We ran r2SCAN meta-GGA on CaTaF7 (space group P21/m) and found that its wavenumber of the most intense infrared band is 493 1/cm, its IIR of the strongest band is 456 km/mol, its total infrared intensity is 2745 km/mol and its wavenumber of the highest-lying longitudinal polar phonon is 669 1/cm.
When Sr₂Pd₃PtAs₄ (space group P4̄m2, No. 115) is calculated with r2SCAN meta-GGA, the volume-normalised absorption cross-section of a small spherical particle in water over 400–700 nm is 31 μm²/μm³ and the volume-normalised absorption cross-section of a small spherical particle in water over 700–1350 nm is 5.3 μm²/μm³.
We ran r2SCAN meta-GGA on TaNb2Ni2Al7 (space group Cm) and found that its shortest Al–neighbor distance in the first coordination shell is 2.591 Å and its distance from Al to its farthest first-shell neighbor is 3.017 Å.
We ran r2SCAN meta-GGA on GaCr₂Ti₂S₈ (space group Imm2, No. 44) and found that its free-carrier plasma frequency is 0.54 eV, its root-mean-square Fermi velocity is 1.77 ×10⁵ m/s, its resistivity–mean free path product (ρλ) is 451 ×10⁻¹⁶ Ω m², its minimum plasma frequency is 0.52 eV, its maximum plasma frequency is 0.57 eV and its ρλ along the most favorable axis is 317 ×10⁻¹⁶ Ω m².
We ran r2SCAN meta-GGA on Y5Ir2Sb (space group I4/mcm) and found that its rigidity modulus is 24.5 GPa, its E is 65.7 GPa, its ν is 0.34, its ρ_calc is 7.78 g/cm^3, its bulk modulus −V(∂P/∂V) is 67.4 GPa and its universal elastic anisotropy index is 0.46.
We ran EAM (force field) on ZrCo₅ (space group F4̄3m, No. 216) (-3.6% uniaxial strain along [111], other dimensions held) and found that its strain-induced change in total energy is 15.70 meV/atom and its axial stress under uniaxial loading (tensile positive) is -11.63 GPa.
When C5H13O3P (space group P21/c) (at 1 GPa) is calculated with rMS-RPBEl (remark: doubtful), the conduction-band effective mass is 1.70 m0.
We ran r2SCAN meta-GGA on K₃AgMg₂F₉ (space group C2/m, No. 12) and found that its me* along b is 7.4 m0.
When the Si_Al defect in theta-Al₂O₃ is calculated with PBE0, the (+1/−1) level relative to the valence band maximum is 6.58 eV.
We ran r2SCAN meta-GGA on Sn₂(PO₄)Cl (space group Ama2, No. 40) and found that its stiffness coefficient c44 is 20.3 GPa, its stiffness coefficient c55 is 22.7 GPa and its stiffness coefficient c66 is 15.1 GPa.
We ran r2SCAN+rVV10 shifted to the HSE06 gap on USe2Br2 (space group C2/m) and found that its refractive index extrapolated to infinite wavelength is 2.26, its ion-clamped dielectric constant is 5.12, its n(589 nm) is 2.43, its double refraction at long wavelengths is 0.172, its refractive-index anisotropy at 589 nm is 0.204 and its direct-transition absorption onset at α = 1 × 10⁴ cm⁻¹ is 2.34 eV.
When TiV₂C₂ (space group Immm, No. 71) is calculated with r2SCAN meta-GGA, the mean on-site force constant Φii of Ti is 228 N/m, the mean on-site force constant Φii of V is 310 N/m and the mean on-site force constant Φii of C is 300 N/m.